Simulation summary

compound  space group  system  functional  remark  result  observed
Ca2AuN  Cmcm  -  DFT-r2SCAN  -  mean atoms-in-molecules (AIM) basin volume for Ca 13.6 Å3; mean atoms-in-molecules (AIM) basin volume for Au 31.3 Å3; mean atoms-in-molecules (AIM) basin volume for N 20.2 Å3  -
beryllium polonide  P6_3mc  temperature: 300, mass of: Po, mass: 127.6  Boltzmann equation in r2SCAN, with Po's mass set to 127.6  -  share of κ_lat due to interband phonon tunnelling at 300 K (r2SCAN, Boltzmann equation, mass substitution on one element) 0.03 %; four-phonon scattering fraction for heat-carrying modes at 300 K from the Boltzmann transport equation with r2SCAN and an altered atomic mass for one element 28.7 %; phonon MFP at 50% κL accumulation at 300 K from the r2SCAN BTE with the atomic mass of one element modified 237.7 nm; a-axis lattice thermal conductivity κ_lat at 300 K with mass substitution on one element (r2SCAN, phonon BTE) 73.58 W/m·K; r2SCAN lattice thermal conductivity κ_lat in the b direction at 300 K from the Boltzmann transport equation with one element's mass altered 73.58 W/m·K; phonon thermal conductivity in the c direction at 300 K from the BTE with r2SCAN force constants and one element assigned a different mass 73.20 W/m·K  -
K3PO4  Pnma  -  DFT-r2SCAN  -  formation energy from the elements -2.4 eV atom⁻¹  formation enthalpy = -1988.2 kJ/mol (298.15 K)
CsErZnSe3  Cmcm  point defect V_Se, at (0, 0.38, 0.56), Wyckoff 8f  DFT-HSE06  further charges may be stable; 4f levels left out  (+2/+1) charge transition level above the VBM 1.25 eV; (+2/+1) charge transition level below the CBM 1.79 eV; (+1/0) charge transition level above the VBM 1.30 eV; (+1/0) charge transition level below the CBM 1.74 eV  -
Ti2RuZn  P4/mmm  uniaxial [001] strain of -1%  DFT-PBEsol  -  lowest Γ-point phonon frequency excluding acoustic modes (imaginary reported as negative) 158.4 cm^-1  -
TaRh2Al  -  (110) slab, thickness ≈ 10 Å  optB88-vdW  -  workfunction 4.9 eV  -
BaNi2Ge  Pmmn  -  DFT-r2SCAN  -  energy below which phonons contribute half of the electrical resistivity at 77 K 12 meV  -
AlGaO2  Cc  -  DFT-r2SCAN  -  total (electronic + ionic) dielectric constant 7  -
Sc2YAl2N5  R-3m  -  DFT-r2SCAN  -  orientationally averaged effective hole mass (harmonic average) 0.456 m_0  -
SrCrO3  P4/mbm  -  r2SCAN+U  -  magnetic moment per atom 0.0 Bohr magnetons per atom  -
Al2TeO6  P-31m  -  DFT-r2SCAN  -  formation energy from the elements -2.3 eV atom⁻¹  -
ordered Na0.5Li1.5Si3  Pnma  -  r2SCAN + spin-orbit coupling  The undoped crystal's own electrons and holes change the coefficient by 10 μV/K or more up to 10¹⁸ per cm³ at 300 K, up to 10¹⁹ at 600 K and up to 10²⁰ at 900 K, and the second set's often at heavier doping and lower temperature too. Those values hang on the gap, and on giving electrons and holes the same relaxation time. r2SCAN usually makes a gap too narrow. HSE06 gives these bands a gap of 0.47 eV  intrinsic Seebeck coefficient at 300 K 88 μV/K  -